Simulation summary

DFT (r2SCAN) predicts that B2 ScRu (space group Pm-3m, #221) has a cohesive energy per atom of 5.71 eV/atom.
r2SCAN+rVV10 gives B2 HfCo a cohesive energy per atom of 6.25 eV/atom.